DFT results

Q: What does rev-vdW-DF2 give for AlB$_{3}$N$_{4}$ in P6$_{3}$mc (remark: doubtful: it includes the strain energy of another functional's geometry)?
A: The ΔE$_{mix}$ vs. P63mc AlN and P63mc BN is 219.9 meV per atom.